DFT results

MS-B86bl predicts that YSc3O6 (R-3) has a unit cell volume (hexagonal axes, Z = 3) of 407.1 Å³.